Computed values

formula; symmetry; case; method; remark; result
tetragonal AgAcOSe; P4/nmm; -; r2SCAN; -; mean atomic volume 21.4 Å³/atom
NdTm3S6; P21/m; -; r2SCAN; -; "Nd a-axis RMS displacement at 298 K 0.081 Å; rms displacement u_rms of Nd along [010] at T = 298 K 0.074 Å; u_rms of Nd along c at 298 K 0.082 Å; Tm a-axis RMS displacement at 298 K 0.087 Å; rms displacement u_rms of Tm along [010] at T = 298 K 0.081 Å; u_rms of Tm along c at 298 K 0.083 Å"
hexagonal Ca-Pt-Al compound CaPt₃Al₂; P6/mmm; -; r2SCAN; -; "single-crystal elastic constant C11 252 GPa; single-crystal elastic constant C12 74.4 GPa; single-crystal elastic constant C13 95.2 GPa; single-crystal elastic constant C33 300 GPa; single-crystal elastic constant C44 70.4 GPa"
monoclinic platinum gold fluoride PtAuF₆; C2/c; -; HSE06; -; largest sphere-integrated Au moment magnitude 0.62 μB
hexagonal ScS (scandium monosulphide); P6₃/mmc; -; r2SCAN; -; "lightness (L*) 73; colour parameter a* 2; b* coordinate in CIELAB colour space 32; CIE 1976 a,b chroma 32"
tetragonal Ti-V-Ru compound Ti₂V₂Ru(103) surface; I4/mmm; V termination above Ti; r2SCAN; -; electron work function 3.94 eV
orthorhombic La-Zn-Cd-Sn compound La₃ZnCdSn₂; Imm2; -; TM; -; ΔE_f -0.65 eV atom⁻¹
tetragonal Ni-Al compound Ni₂Al₃; I4/mmm; uniaxially strained by +1.2% along [100]; r2SCAN; -; mean atomic volume 12.5 Å³/atom
tetragonal La₄AsTe₇; P4̄m2; -; r2SCAN+rVV10; metallic, and in good metals electrons carry most of the heat; "ratio of bulk to shear moduli (K/G) 1.92; longitudinal speed of sound 3.89 km/s; shear wave velocity 2.16 km/s; average sound velocity 2.40 km/s; characteristic Debye temperature Θ 228 K; minimum lattice thermal conductivity 0.46 W/(m·K)"
monoclinic calcium lanthanum niobium oxide Ca₂LaNbO₆; P2₁/c; -; r2SCAN; -; single-crystal elastic constant C46 3.5 GPa
Hf2SnSTe3Se2; P1; -; rev-vdW-DF2; doubtful: it includes the strain energy of another functional's geometry; mixing enthalpy with respect to Cm Hf₂SnSSe₅ and Cm Hf₂SnSTe₅ 9.462 meV/atom
orthorhombic Ba-Ca-Bi compound Ba₂CaBi₂; Cmc2₁; Ba interstitial (Baᵢ); r2SCAN+rVV10 with HSE06 band edges; further charges may be stable; "trap level E_t − E_v (2+/+) 1.16 eV; trap depth E_c − E_t (2+/+) 0.21 eV"
B3 magnesium monosulfide; -; -; PET-OMat-S+D3(BJ) (machine-learned potential); -; "average lattice thermal conductivity at 300 K 32.98 W/(m·K); κ_l,avg (300 K, no isotope scattering) 34.39 W/(m·K)"
monoclinic rubidium actinium bismuth sulfide Rb₃Ac₂BiS₆; C2/m; Mg-on-Ac substitution (Mg(Ac)), optimal growth conditions for forming the defect; r2SCAN+rVV10 with HSE06 band edges; further charges may be stable; defect formation energy E^f for a mid-gap Fermi level 0.27 eV
monoclinic ordered Cd₀.₆₂₅Mg₀.₃₇₅S₀.₈₇₅Te₀.₁₂₅; Cm; -; GLLB-SC; -; calculated lowest direct bandgap 2.766 eV
orthorhombic BaY₂O₄ (barium yttrium oxide); Cmcm; -; HSEsol; -; calculated E_gap 4.32 eV